DFT results

| formula | space group | system | method | spread in the absorption edge across light polarizations [eV] | absorption coefficient at 589 nm [per μm] | photovoltaic efficiency limit for an absorber thickness of 50 nm [%] | ion-clamped dielectric constant within the independent-particle approximation (IPA) |
|---|---|---|---|---|---|---|---|
| Ni2V4O9 | Cc | gap: HSE06, wavelength: 589, thickness: 50 | r²SCAN+U with independent particles and HSE06's gap | 0.01 | 35.50 | 25.5 | 7.89 |